{"formula": "CuCs2BrCl6", "sg": "I4/mmm, No. 139", "xc": "r2SCAN+rVV10", "electron density of states mass [m_e]": 1.7, "effective density of conduction states at 300 K [per cm³]": 5.5e+19, "distance to the next conduction band [eV]": 1.72, "hole mass [m_e]": 1.0, "hole density of states mass [m_e]": 6.9, "effective density of valence states at 300 K [per cm³]": 4.5e+20}
{"formula": "SnCuTm", "sg": "P63/mmc, No. 194", "xc": "r2SCAN", "resistivity times mean free path along worst axis [×10⁻¹⁶ Ω m²]": 40.9}
{"formula": "ZnBaO2", "sg": "P3121, No. 152", "xc": "r2SCAN", "largest shear thickness coupling k2 [%]": 12.6, "largest clamped film e31f [C/m²]": 1.15, "largest harvesting figure [GPa]": 10.9}
{"formula": "CaNa2P2O7", "sg": "P-1, No. 2", "xc": "r2SCAN", "rms displacement along one axis at 298 K (Na) [Å]": 0.136, "rms displacement along one axis at 298 K (Ca) [Å]": 0.094, "rms displacement along one axis at 298 K (P) [Å]": 0.087, "rms displacement along one axis at 298 K (O) [Å]": 0.116}